Crystal, Symmetry, Method, Remark, Result
Ag2Ni3Rh, Amm2, HISS, another spin order may be lower, M_tot per f.u. 2.90 Bohr magnetons
BiTaO4 (bismuth orthotantalate), P2/c, r2SCAN, -, magnetic moment per formula unit 0.00 μB
IrCo5Ti6, Immm, r2SCAN, -, magnetic moment 5.38 μB/formula unit
LaSbS, P21/m, r2SCAN+rVV10, -, total spin moment 0.00 μB per formula unit
LiCoAsO4 (lithium cobalt arsenate), Pc, PBE, -, total moment μ_tot 0.00 μB per formula unit
SnSb2O7, Pnna, r2SCAN+rVV10, -, net moment 0.00 μB/formula unit
Mn3O4F2, Cm, r2SCAN+U, -, magnetic moment 0.00 μB per formula unit
Fe32AsSe8S23, Cm, r2SCAN, -, net magnetic moment 0.09 μB per formula unit
AlB2-type chromium diboride, P6/mmm, MS-PBEl, other calculations of this phase find no net moment, total magnetic moment per formula unit 1.96 μB
AlPtFeMn, F-43m, MS0, -, total spin moment per formula unit 4.0 μB
MoV4NbC6, P-6m2, PBE, another spin order may be lower, total spin moment per formula unit 2.07 μB
MoW3Ta3LaSe14, P-6, r2SCAN+rVV10, -, M_tot per f.u. 0.00 Bohr magnetons
CaMnB2O6, R-3, r2SCAN+rVV10, -, magnetic moment per formula unit 0.00 μB
SnTiBa2O6, Fm-3m, r2SCAN, -, magnetic moment 0.00 μB/formula unit
CuAgRb2Cl6, I4/mmm, HSEsol, -, magnetic moment per formula unit 0.00 μB
Rb2TeO4 (rubidium tellurate), I4/mmm, r2SCAN+rVV10, -, magnetic moment 0.00 μB per formula unit
IrFeReTi, P4mm, TPSS, another spin order may be lower, magnetic moment 1.54 μB/formula unit
Sr2MnSnO6, Fm-3m, r2SCAN+U, -, net moment per formula unit 0.00 μB
RhLiTe2, P-3m1, r2SCAN+rVV10, -, magnetic moment 0.00 μB per formula unit
Ti4Hg3PbO12, Im-3, r2SCAN, -, magnetic moment 0.00 μB per formula unit
Al3Fe8, R-3m, r2SCAN, -, net magnetic moment 19.79 μB/formula unit
CsRhAuGe2, F222, r2SCAN, -, net moment per formula unit 0.00 μB
Cu3Mn2, C2/m, PBE, another spin order may be lower, total magnetic moment 6.70 μB per formula unit
InZnCsF6, Imma, r2SCAN, -, net moment per formula unit 0.00 μB